[r2SCAN+U] double perovskite La₂NiMnO₆ (No. 14): smallest energy separation to the next band among states near the valence band maximum = 0.00 eV, minimum eigenvalue of the hole effective-mass tensor = 0.74 mₑ, effective hole mass m_h* along the direction of largest mass = 2.92 mₑ, splitting between the top two valence bands at the VBM = 0.01 eV, abs(E_c↑ − E_c↓) = 1.04 eV, splitting between the spin-up and spin-down valence band maxima = 0.59 eV
[r2SCAN+D4] Ac₂CCl₂ (No. 166): smallest energy separation to the next band among states near the valence band maximum = 0.18 eV, minimum eigenvalue of the hole effective-mass tensor = 1.41 mₑ, splitting between the top two valence bands at the VBM = 0.26 eV, mean conduction-band effective mass parallel to the layers = 0.48 mₑ
[r2SCAN+D4] NbSBr (No. 160): smallest energy separation to the next band among states near the valence band maximum = 2.73 eV, minimum eigenvalue of the hole effective-mass tensor = 0.79 mₑ, effective hole mass m_h* along the direction of largest mass = 1.30 mₑ, splitting between the top two valence bands at the VBM = 2.81 eV, abs(E_c↑ − E_c↓) = 0.00 eV, splitting between the spin-up and spin-down valence band maxima = 0.00 eV
[r2SCAN+D4] BiSI (No. 156): smallest energy separation to the next band among states near the valence band maximum = 0.34 eV, minimum eigenvalue of the hole effective-mass tensor = 0.89 mₑ, effective hole mass m_h* along the direction of largest mass = 1.86 mₑ, splitting between the top two valence bands at the VBM = 0.50 eV
[r2SCAN+D4] NbSe₂Cl₂ (No. 12): smallest energy separation to the next band among states near the valence band maximum = 0.87 eV, minimum eigenvalue of the hole effective-mass tensor = 0.84 mₑ, effective hole mass m_h* along the direction of largest mass = 6.93 mₑ, splitting between the top two valence bands at the VBM = 1.10 eV, mean conduction-band effective mass parallel to the layers = 0.82 mₑ
[r2SCAN+D4] TaTe₄I (No. 2): smallest energy separation to the next band among states near the valence band maximum = 0.22 eV, minimum eigenvalue of the hole effective-mass tensor = 0.37 mₑ, effective hole mass m_h* along the direction of largest mass = 1.54 mₑ, splitting between the top two valence bands at the VBM = 0.32 eV, in-plane electron effective mass anisotropy ratio (max/min) = 5.0, smallest principal electron effective mass in the layer plane = 0.46 mₑ
[r2SCAN+D4] CdBr₂ (No. 166): smallest energy separation to the next band among states near the valence band maximum = 0.00 eV, minimum eigenvalue of the hole effective-mass tensor = 2.45 mₑ, effective hole mass m_h* along the direction of largest mass = 3.69 mₑ, splitting between the top two valence bands at the VBM = 0.12 eV
[r2SCAN+D4] HgPtO₂ (No. 12): smallest energy separation to the next band among states near the valence band maximum = 0.27 eV, minimum eigenvalue of the hole effective-mass tensor = 1.15 mₑ, effective hole mass m_h* along the direction of largest mass = 5.40 mₑ, splitting between the top two valence bands at the VBM = 0.85 eV, in-plane hole effective mass anisotropy (max/min) = 1.6, lightest in-plane hole effective mass = 1.15 mₑ
[r2SCAN+D4] BiCl₃ (No. 58): smallest energy separation to the next band among states near the valence band maximum = 0.25 eV, minimum eigenvalue of the hole effective-mass tensor = 0.98 mₑ, effective hole mass m_h* along the direction of largest mass = 3.11 mₑ, splitting between the top two valence bands at the VBM = 0.47 eV, larger of the average electron and hole effective masses = 1.38 mₑ, ratio of the larger to the smaller of the average electron and hole effective masses = 1.31
[r2SCAN+D4] AlGeTe (R-3m): smallest energy separation to the next band among states near the valence band maximum = 0.38 eV, minimum eigenvalue of the hole effective-mass tensor = 0.15 mₑ, effective hole mass m_h* along the direction of largest mass = 1.11 mₑ, splitting between the top two valence bands at the VBM = 0.48 eV, larger of the average electron and hole effective masses = 0.36 mₑ, electron–hole directional contrast = 64.3
[r2SCAN+D4] CuI (No. 166): smallest energy separation to the next band among states near the valence band maximum = 0.00 eV, minimum eigenvalue of the hole effective-mass tensor = 0.54 mₑ, splitting between the top two valence bands at the VBM = 0.00 eV, mean conduction-band effective mass parallel to the layers = 0.26 mₑ [measured: CuI (γ, F-43m): hole mass = 1.4 m_e]
[r2SCAN+D4] Hg2SO4 (P2/c): smallest energy separation to the next band among states near the valence band maximum = 0.60 eV, minimum eigenvalue of the hole effective-mass tensor = 0.32 mₑ, effective hole mass m_h* along the direction of largest mass = 1.20 mₑ, splitting between the top two valence bands at the VBM = 0.72 eV
[r2SCAN+D4] CuHS (No. 31): smallest energy separation to the next band among states near the valence band maximum = 1.07 eV, minimum eigenvalue of the hole effective-mass tensor = 0.22 mₑ, effective hole mass m_h* along the direction of largest mass = 2.50 mₑ, splitting between the top two valence bands at the VBM = 1.16 eV, mean conduction-band effective mass parallel to the layers = 0.26 mₑ
[r2SCAN+D4] Hg₂UO₄ (No. 10): smallest energy separation to the next band among states near the valence band maximum = 0.38 eV, minimum eigenvalue of the hole effective-mass tensor = 1.17 mₑ, effective hole mass m_h* along the direction of largest mass = 11.02 mₑ, splitting between the top two valence bands at the VBM = 0.88 eV